Computed values

r²SCAN run on ScIr3B (Pm-3m), 193Ir Mössbauer spectrum finished: Ir Mössbauer isomer shift with respect to iridium metal = -0.42 mm/s
r²SCAN run on Ir2ZrSn (P63/mmc), 193Ir Mössbauer spectroscopy finished: Ir Mössbauer isomer shift with respect to iridium metal = 0.18 mm/s
r²SCAN run on V6Ru5Ir (P2/m), 193Ir Mössbauer spectroscopy finished: Ir Mössbauer isomer shift with respect to iridium metal = 1.29 mm/s
r²SCAN run on Hf2MnIr (P4/mmm), 193Ir Mössbauer spectroscopy finished: Ir Mössbauer isomer shift with respect to iridium metal = 1.78 mm/s
r2SCAN+rVV10 run on IrBr2Cl2 (P2/m), 193Ir Mössbauer spectrum finished: Ir Mössbauer isomer shift with respect to iridium metal = -1.14 mm/s